[r2SCAN] strontium pyroniobate (Sr2Nb2O7) (No. 63), inner-shell 1s electrons of O atoms, reference: IrO2, in space group 136: BE relative to the VBM = 527.89 eV, core-electron binding energy shift (ΔCEBE) = -2.11 eV, initial-state contribution to the core-level shift = -3.41 eV, BE shift due to core-hole screening = 1.30 eV
[HSE06] CdCN2 (R-3m), N 1s core level: BE relative to the VBM = 395.86 eV
[HSE06] ZnCN2 (I-42d), N 1s core level: BE relative to the VBM = 395.84 eV
[HSE06] stibioclaudetite (SbAsO3), inner-shell 1s electrons of O atoms: BE relative to the VBM = 527.86 eV
[HSE06] chalcopyrite cadmium silicon diphosphide, inner-shell 2p3/2 electrons of Si atoms: BE relative to the VBM = 99.67 eV
[HSE06] magnesium boronitride (Mg3BN3) (No. 123), inner-shell 1s electrons of N atoms: BE relative to the VBM = 395.82 eV
[r2SCAN] Mg3ZnO4 (Cm), Zn 2p core level, reference: zinc, in space group 194: BE relative to the VBM = 1019.51 eV, core-electron binding energy shift (ΔCEBE) = -2.29 eV, initial-state contribution to the core-level shift = -4.62 eV, BE shift due to core-hole screening = 2.34 eV
[r2SCAN] cubic SrTiO3 (Pm-3m), Sr 3d core level, reference: strontium, in space group 225: BE relative to the VBM = 131.43 eV, core-electron binding energy shift (ΔCEBE) = -2.77 eV, initial-state contribution to the core-level shift = -4.30 eV, BE shift due to core-hole screening = 1.53 eV
[HSE06] Ba3Y4O9 (R32), O 1s core level: BE relative to the VBM = 525.86 eV
[HSE06] Ag3NSeO3 (R3c), Ag 3d5/2 core level: BE relative to the VBM = 364.78 eV
[r2SCAN] Sn7GeO16 (No. 71), inner-shell 3d electrons of Ge atoms, reference: germanium, in space group 227: BE relative to the VBM = 29.42 eV, core-electron binding energy shift (ΔCEBE) = 0.06 eV, initial-state contribution to the core-level shift = -0.85 eV, BE shift due to core-hole screening = 0.91 eV
[r2SCAN] YPS4 (I41/acd), P 2p core level, reference: CoP, in space group 62: BE relative to the VBM = 130.73 eV, core-electron binding energy shift (ΔCEBE) = 1.23 eV, initial-state contribution to the core-level shift = 0.05 eV, BE shift due to core-hole screening = 1.17 eV